First-principles data

Calculations on holes in Ba2PdTiO6 in Fm-3m with HSE06 + spin-orbit coupling yield a peak thermoelectric power factor per relaxation time at 300 K of 24 ×10¹⁰ W/(m K² s), a peak thermoelectric power factor per relaxation time at 600 K of 54 ×10¹⁰ W/(m K² s) and a peak thermoelectric power factor per relaxation time at 900 K of 65 ×10¹⁰ W/(m K² s). Calculations on magnesium cobalt oxide (MgCoO₃) in Pnma with r2SCAN+U shifted to the HSE06 gap yield a refractive index along the a axis at 589 nm of 3.92, an index of refraction for b-polarized light (589 nm) of 4.33 and an index of refraction along c at a wavelength of 589 nm of 4.47. Calculations on Eu3As2S8 in R-3c (at 300 K) with r2SCAN+rVV10 yield a median MFP of heat-carrying phonons of 3.8 nm, a median group velocity of heat-carrying phonons of 1.5 km/s and a median τph (heat carriers) of 2.1 ps. With r²SCAN, we obtain for intermetallic Mg₁₅Cu in P6̄m2 a stiffness matrix element C11 of 71.3 GPa, a stiffness matrix element C12 of 31.2 GPa, a stiffness matrix element C13 of 24.4 GPa, a stiffness matrix element C33 of 77.5 GPa and a stiffness matrix element C44 of 25.2 GPa.